Crystal & Symmetry & Functional & Result \\
\hline
Ga$_{2}$PTe & No. 164 & r2SCAN meta-GGA & G-modulus 19 GPa; Young's modulus E 47 GPa \\
AlFePt$_{2}$ & No. 139 & r2SCAN meta-GGA & G-modulus 86.9 GPa; Young's modulus E 229 GPa; Poisson's coefficient ν 0.32; calculated density 13.9 g/cc; bulk modulus of elasticity 213 GPa; A^U 0.44 \\
Ti6TaZn5 & Immm & r2SCAN meta-GGA & G-modulus 47.2 GPa; Young's modulus E 126 GPa; Poisson's coefficient ν 0.33; calculated density 7.00 g/cc; bulk modulus of elasticity 123 GPa; A^U 4.8 \\
Pd$_{3}$IrMg$_{4}$ & No. 123 & r2SCAN meta-GGA & G-modulus 46.5 GPa; Young's modulus E 123 GPa; Poisson's coefficient ν 0.32; calculated density 8.20 g/cc; bulk modulus of elasticity 116 GPa; A^U 2.1 \\
SrSiF$_{6}$ & No. 225 & r2SCAN meta-GGA & G-modulus 22.1 GPa; Young's modulus E 58.8 GPa; Poisson's coefficient ν 0.33; calculated density 2.77 g/cc; bulk modulus of elasticity 58.3 GPa; A^U 9.1 \\
GaCo$_{4}$Fe & No. 12 & r2SCAN meta-GGA & G-modulus 86 GPa; Young's modulus E 223 GPa \\
Ti$_{4}$YLa$_{3}$O$_{14}$ & No. 166 & r2SCAN meta-GGA & G-modulus 97.8 GPa; Young's modulus E 251 GPa; Poisson's coefficient ν 0.28; calculated density 5.53 g/cc; bulk modulus of elasticity 192 GPa; A^U 0.03 \\
CuAgTl$_{2}$Se$_{4}$ & No. 82 & r2SCAN+rVV10 & G-modulus 14.5 GPa; Young's modulus E 39.8 GPa; Poisson's coefficient ν 0.38; calculated density 6.91 g/cc; bulk modulus of elasticity 53.8 GPa; A^U 1.3 \\
Ru$_{3}$CoHf$_{4}$ & No. 47 & r2SCAN meta-GGA & G-modulus 92.8 GPa; Young's modulus E 240 GPa; Poisson's coefficient ν 0.29; calculated density 13.4 g/cc; bulk modulus of elasticity 191 GPa; A^U 0.12 \\
ZnY$_{2}$Si$_{3}$ & No. 44 & r2SCAN meta-GGA & G-modulus 64.8 GPa; Young's modulus E 159 GPa; Poisson's coefficient ν 0.22; calculated density 4.74 g/cc; bulk modulus of elasticity 92.8 GPa; A^U 0.27 \\
MoScBC & No. 63 & GGA-PBEsol & G-modulus 152 GPa; Young's modulus E 373 GPa \\
weberite-type U$_{2}$Ba$_{2}$O$_{7}$ & - & r2SCAN+U & G-modulus 53.5 GPa; Young's modulus E 138 GPa; Poisson's coefficient ν 0.29; calculated density 7.50 g/cc; bulk modulus of elasticity 111 GPa; A^U 0.24 \\